{"compound": "CaIn4Pd2", "space_group": "Pnma, orthorhombic", "method": "r²SCAN", "field gradient Vzz (Ca) [×10²¹ V/m²]": 1.84, "field gradient's asymmetry (Ca)": 0.45, "quadrupole coupling size (Ca) [MHz]": 1.81, "highest NQR line (Ca) [MHz]": 0.380}
{"compound": "As4Fe3Ni", "space_group": "Pm, monoclinic", "method": "r²SCAN", "elastic constant (C11) [GPa]": 206, "elastic constant (C12) [GPa]": 66.2, "elastic constant (C13) [GPa]": 73.2, "elastic constant (C22) [GPa]": 163, "elastic constant (C23) [GPa]": 45.1, "elastic constant (C33) [GPa]": 177}
{"compound": "Au2Sb", "space_group": "P63/mmc", "system": "(11-20) surface, 6.2 Å film", "method": "PBEsol", "density of states within about 0.2 eV of the Fermi level [states/eV per atom]": 0.446}
{"compound": "Ge4NiSr2Zn3", "space_group": "P-4m2, tetragonal", "method": "r²SCAN", "bulk modulus [GPa]": 71}
{"compound": "BaCu2SnSeS3", "space_group": "P1", "method": "r2SCAN with spin–orbit coupling", "r2SCAN gap with the coupling [eV]": 1.15, "lab value": "BaCu2SnSeS3 (P31): band gap 1.8 eV"}
{"compound": "amorphous Si39Se61", "method": "r2SCAN with HSE06's shift", "remark": "a learned potential made the glass; this method failed a lab check: Tauc gap, between like materials", "theoretical Tauc gap [eV]": 2.552}
{"compound": "As2SeY2Zn", "space_group": "R3m, rhombohedral", "method": "r2SCAN+rVV10", "density [g/cm³]": 5.24, "cohesive energy [eV/atom]": 4.47}
{"compound": "SmZn3", "space_group": "Pnma, orthorhombic", "method": "r²SCAN", "elastic constant (C11) [GPa]": 98.4, "elastic constant (C12) [GPa]": 58.2, "elastic constant (C13) [GPa]": 58.1, "elastic constant (C22) [GPa]": 142, "elastic constant (C23) [GPa]": 40.8, "elastic constant (C33) [GPa]": 127}